DFT results

r2SCAN+D3(BJ) gives trigonal Se (-0.8% biaxial strain in the (11-20) plane) a unit-cell parameter c of 4.981 Å, a mass density of 4.883 g/cm³, an avg. NN distance r_NN of 2.380 Å, a minimum distance from Se to its nearest neighbors of 2.380 Å, a longest Se bond length in the first coordination shell of 2.382 Å and a strain perpendicular to the (11-20) plane of 1.065 %. In experiments on unstrained Se (grey, hexagonal (A8), P3121), a = 4.364, c = 4.959 Å (293 K). In experiments on unstrained Se (hexagonal, P3121), the density is 4.819 g/cm³ (293 K).
r2SCAN+rVV10 predicts that La4SnAsTe2 (#10) has a density of states at the Fermi level of 0.31 per eV per atom.